First-principles data

PBEsol run on ruthenium monohydride (Fm-3m) finished: volume of the conventional unit cell = 61.85 Å³, number of formula units Z = 4, volume per atom = 7.731 Å³
SevenNet-0 (machine-learned potential) run on Ca2TiRuO6 (I4/m) finished: volume of the conventional unit cell (Z = 2) = 233.1 Å³
SOGGA11 run on In3Al4P7 (R3m) finished: volume of the conventional unit cell (hexagonal axes) = 955.1 Å³, number of formula units Z = 3
PBE+D3(BJ) run on Ga2B4N5As (P3m1) finished: volume of the conventional unit cell (12 atoms) = 129.5 Å³
PBE run on FeSi-type rhodium germanide finished: volume of the conventional unit cell = 120.4 Å³, number of atoms in the cell = 8
MACE-MPA-0 (machine-learned potential) run on PrScSi (I4/mmm) finished: volume of the conventional unit cell (12 atoms) = 297.1 Å³
r²SCAN run on Na3In2 (P4132) finished: volume of the conventional unit cell = 556.0 Å³, number of atoms in the cell = 20, volume per atom = 27.80 Å³
PET-OMAD-S (machine-learned potential) run on In2AlP2As (P3m1) finished: volume of the conventional unit cell (Z = 2) = 294.4 Å³, volume per atom = 24.53 Å³
r²SCAN run on SrAuCuGe2 (I-4m2) finished: volume of the conventional unit cell (10 atoms) = 199.6 Å³
MACE-MPA-0 (machine-learned potential) run on LiCd2GaS4 (I-4) finished: volume of the conventional unit cell (Z = 2) = 370.2 Å³
WC run on Hf3Sn (Pm-3m) finished: volume of the conventional unit cell (Z = 1) = 84.40 Å³, volume per atom = 21.10 Å³
WC run on LiBiBr6 (R-3) finished: volume of the conventional unit cell (hexagonal axes, Z = 3) = 691.0 Å³